{"formula": "Rb3KSb2O5", "sg": "Cm", "xc": "HSE06", "computed least direct gap [eV]": 4.07, "computed band gap with spin-orbit coupling [eV]": 4.06, "computed least direct gap with spin-orbit coupling [eV]": 4.06}
{"formula": "Ra3Mo2O9", "sg": "R-3c", "xc": "HSE06", "computed least direct gap [eV]": 4.25}
{"formula": "Cs2KAlCl6", "sg": "Fm-3m", "xc": "HSE06", "computed least direct gap [eV]": 6.22, "computed band gap with spin-orbit coupling [eV]": 6.19}
{"formula": "AgMg2PuO6", "sg": "R3", "xc": "r2SCAN", "computed least direct gap [eV]": 1.12, "computed band gap with spin-orbit coupling [eV]": 0.82}
{"formula": "MgAl2Se4", "sg": "R-3m", "xc": "HSEsol", "computed least direct gap [eV]": 2.05, "density [g/cm³]": 3.89, "energy above competing phases [meV/atom]": 31}
{"formula": "CuHg2BSe4", "sg": "I-4", "xc": "HSE06", "computed least direct gap [eV]": 0.76, "computed band gap with spin-orbit coupling [eV]": 0.67, "density [g/cm³]": 7.30, "energy above competing phases [meV/atom]": 25}
{"formula": "Rb3CeBi2Se6", "sg": "C2/m", "xc": "r2SCAN+rVV10", "computed least direct gap [eV]": 0.95, "computed band gap with spin-orbit coupling [eV]": 0.37}
{"formula": "Bi6TeO12", "sg": "C2/m", "xc": "HSE06", "computed least direct gap [eV]": 3.69}
{"formula": "ZnInAlS4", "sg": "I-4", "xc": "HSE06", "computed least direct gap [eV]": 3.29, "computed band gap with spin-orbit coupling [eV]": 3.27}
{"formula": "C2H16N4O18P2U2", "sg": "P-1", "xc": "HSE06", "computed least direct gap [eV]": 4.72, "computed band gap with spin-orbit coupling [eV]": 4.49, "computed least direct gap with spin-orbit coupling [eV]": 4.49}
{"formula": "K2SiS4", "sg": "P-1", "xc": "HSE06", "computed least direct gap [eV]": 3.92}
{"formula": "C13H12N2O2", "sg": "Cc", "xc": "r2SCAN+rVV10", "computed least direct gap [eV]": 2.95}
{"formula": "Cs5RbI6", "sg": "C2/m", "xc": "r2SCAN+rVV10", "computed least direct gap [eV]": 4.43, "computed band gap with spin-orbit coupling [eV]": 4.12}
{"formula": "Pb3Bi(PO4)3", "sg": "Cc", "case": "using the r²SCAN-relaxed structure", "xc": "CAM-B3LYP", "computed least direct gap [eV]": 8.10}
{"formula": "C18H12N2O6", "sg": "P-1", "xc": "HSE06", "computed least direct gap [eV]": 3.09, "computed band gap with spin-orbit coupling [eV]": 2.99}
{"formula": "Sn3O5", "sg": "P21/c", "xc": "r2SCAN+rVV10", "computed least direct gap [eV]": 1.50}